DFT results

With r2SCAN, we obtain for In4Nb2VPO16 (Imm2) a cell volume (48 atoms) of 661.4 Å³ and a volume per atom of 13.78 Å³.

Calculations on titanium tungsten aluminum carbide (Ti3WAl2C2) (P3m1, no. 156) with r2SCAN yield a cell volume of 108.4 Å³ and a number of formula units Z of 1.

Calculations on BaFeMo2O8 (C2/m) with r2SCAN+U yield a cell volume (Z = 2) of 410.4 Å³ and a volume per atom of 17.10 Å³.

With r2SCAN, we obtain for calcium cadmium oxide (Ca3Cd2O5) (C2/m, no. 12) a cell volume of 536.8 Å³, a number of formula units Z of 4 and a volume per atom of 13.42 Å³.